Simulation summary

BiNdBa2O6 (C2/m, No. 12) was studied in DFT-r2SCAN (remark: has imaginary modes), where its most imaginary phonon frequency equals -25 cm-1 and its highest phonon frequency equals 669 cm-1.
Within DFT-r2SCAN, BaGaNbO5 (C2/c) (remark: has imaginary modes) is found to have a most imaginary phonon frequency of -35 cm-1 and a highest phonon frequency of 870 cm-1.
CoMgBaF6 (C2/c, No. 15) was studied in r2SCAN+U (remark: has imaginary modes), where its most imaginary phonon frequency equals -21 cm-1 and its highest phonon frequency equals 526 cm-1.
Eu6BaH2Si3B6O26 (P6mm, No. 183) was studied in DFT-r2SCAN (remark: has imaginary modes), where its most imaginary phonon frequency equals -48 cm-1, its highest phonon frequency equals 3654 cm-1 and its highest longitudinal phonon frequency at gamma equals 3653 cm-1.